Simulation summary

[RPA, on RPBE's structures] Ir2In3(11-20) slab [P-3m1]: CO adsorption energy (RPA) = -1.84 eV
[RPA, on RPBE's structures] NiAlSi [F-43m], (111) surface: CO adsorption energy (RPA) = -1.12 eV
[the study of adsorption in the RPA (on RPBE's orbitals and r2SCAN's structures)] copper aluminum ditelluride (CuAlTe2) [I-42d], (1 1 0) slab, sites: 1: CO adsorption energy (RPA) = -0.46 eV